| compound | symmetry | functional | POP share of the total hole scattering rate at 900 K (pure crystal) [%] | ratio of the maximum p-type power factor along the best axis to the worst-axis power factor at the same carrier concentration (AMSET, 900 K) | maximum p-type power factor along the best axis at 900 K from AMSET [μW/(cm K²)] | p-type conductivity at p = 10¹⁹ cm⁻³ and 900 K (AMSET) [S/cm] | hole mobility at p = 10¹⁹ cm⁻³ and 900 K (AMSET) [cm2/V·s] |
|---|---|---|---|---|---|---|---|
| Ca3Al2As4 | C2/c | AMSET without the carriers' screening of phonons (r2SCAN's bands fitted to HSE06's, with spin-orbit coupling) | 98 | 2.8 | 6.8 | 23 | 14 |